First-principles data

Task: estimate the PET-MAD-S 1.6 (machine-learned potential) result for BaSrWAlO<sub>6</sub> in No. 216.
Answer: conventional cell volume (40 atoms) 480.3 Å³

Q: What does DFT (r2SCAN) give for CuAlTe2 in I-42d?
A: The unit cell volume is 438.4 Å³ and the number of atoms in the cell is 16.